DFT results

- Sc6Sn2Ge (space group P-62m): r2SCAN average Bader volume per Sc atom 14.4 Å3, average Bader volume per Sn atom 41.5 Å3, average Bader volume per Ge atom 36.0 Å3
- orthorhombic LaMgPd$_{2}$In$_{4}$ intermetallic (space group Amm2): r2SCAN average Bader volume per La atom 22.9 Å3, average Bader volume per Mg atom 8.6 Å3, average Bader volume per Pd atom 24.7 Å3, average Bader volume per In atom 24.6 Å3
- hexagonal Ta$_{3}$VS$_{6}$ (tantalum vanadium sulfide) (space group P6$_{3}$22): r2SCAN average Bader volume per Ta atom 13.2 Å3, average Bader volume per V atom 10.0 Å3, average Bader volume per S atom 21.1 Å3
- pyroxene CaZnGe$_{2}$O$_{6}$: r2SCAN average Bader volume per Ca atom 11.7 Å3, average Bader volume per Zn atom 8.7 Å3, average Bader volume per Ge atom 7.8 Å3, average Bader volume per O atom 13.9 Å3
- tetragonal FePd$_{2}$ intermetallic (space group I4/mmm): r2SCAN average Bader volume per Fe atom 10.3 Å3, average Bader volume per Pd atom 16.4 Å3
- cubic MnPdZn$_{2}$ intermetallic (space group Fm$\bar{3}$m): r2SCAN average Bader volume per Mn atom 12.2 Å3, average Bader volume per Pd atom 18.2 Å3, average Bader volume per Zn atom 12.9 Å3
- rhombohedral CuAg$_{6}$Au$_{12}$ intermetallic (space group R$\bar{3}$): r2SCAN average Bader volume per Cu atom 12.6 Å3, average Bader volume per Ag atom 15.9 Å3, average Bader volume per Au atom 18.1 Å3
- monoclinic CaMoO$_{3}$ (calcium molybdenum oxide) (space group P2$_{1}$/c): r²SCAN+U average Bader volume per Ca atom 11.4 Å3, average Bader volume per Mo atom 10.4 Å3, average Bader volume per O atom 12.7 Å3